Calculated properties

crystal & space group & method & result \\
\hline
Cr7Si & Pm-3, No. 200 & HSE06 hybrid DFT & cell volume V (Z = 1) 89.18 Å³ \\
MoNCl & P21/m & r2SCAN meta-GGA & cell volume V 199.6 Å³; number of formula units Z 4; volume per atom 16.63 Å³ \\
CsSbO3 & R-3, No. 148 & HSE06+D3 & cell volume V (hexagonal axes) 543.3 Å³; number of atoms in the cell 30; volume per atom 18.11 Å³ \\
PbSc2S4 & Pnma, No. 62 & r2SCAN meta-GGA & cell volume V (28 atoms) 607.3 Å³ \\
Cd4ZnSTeSe3 & C2, No. 5 & r2SCAN meta-GGA & cell volume V (40 atoms) 1122 Å³ \\
BaSrFeBiSe6 & F-43m & MACE-MPA-0 (machine-learned potential) & cell volume V (40 atoms) 1155 Å³ \\
ThTeCl2 & C2/m & r2SCAN+rVV10 & cell volume V 492.3 Å³; number of atoms in the cell 16; volume per atom 30.77 Å³ \\
La3Re3O11 & Pn-3, No. 201 & r2SCAN meta-GGA & cell volume V (68 atoms) 845.9 Å³; volume per atom 12.44 Å³ \\
Ba4Ca5P6 & P31m, No. 157 & r2SCAN+rVV10 & cell volume V 473.7 Å³; number of atoms in the cell 15; volume per atom 31.58 Å³ \\
Y5GaAl2Si7 & P-6m2 & r2SCAN meta-GGA & cell volume V (Z = 1) 294.6 Å³ \\
Nb6TaMo & Cmcm & r2SCAN meta-GGA & cell volume V 564.7 Å³; number of formula units Z 4 \\
Tb4Zr2N5 & P-3m1 & r2SCAN meta-GGA & cell volume V (11 atoms) 168.6 Å³ \\
HgSiSb2 & R3m, No. 160 & DFT (PBE) & cell volume V (hexagonal axes, 12 atoms) 385.3 Å³; volume per atom 32.11 Å³ \\
Co8SiGe3 & Pm & SevenNet-l3i5 (machine-learned potential) & cell volume V 136.6 Å³; number of formula units Z 1 \\
Bi2SeSCl2 & Pmc2_1, No. 26 & r2SCAN+D3(BJ) & cell volume V 327.1 Å³; number of atoms in the cell 12 \\
PtTaRu2 & Fm-3m, No. 225 & DFT (PBE) & cell volume V (Z = 4) 246.8 Å³; volume per atom 15.42 Å³ \\
GaBPSb & P3m1, No. 156 & DFT-LDA & cell volume V (Z = 1) 74.46 Å³ \\
Y2AuCd & Fm-3m, No. 225 & PET-MAD-S 1.6 (machine-learned potential) & cell volume V (Z = 4) 389.5 Å³ \\
Ta3W2Mo2 & Fmmm, No. 69 & r2SCAN meta-GGA & cell volume V 465.0 Å³; number of atoms in the cell 28 \\
InSnSeCl & Pmn21 & vdW-DF3-opt2 & cell volume V 221.5 Å³; number of atoms in the cell 8 \\
ZrTiPd & P4/nmm, No. 129 & HSE06 hybrid DFT & cell volume V 107.5 Å³; number of atoms in the cell 6 \\
Ba4SbBr5 & C2/m, No. 12 & HSE06 hybrid DFT & cell volume V (Z = 2) 821.3 Å³ \\
Mg2YRu2 & I4/mmm, No. 139 & r2SCAN meta-GGA & cell volume V 200.8 Å³; number of formula units Z 2 \\
La2AgSb2O & C2/m, No. 12 & DFT (PBEsol) & cell volume V 591.5 Å³; number of atoms in the cell 24 \\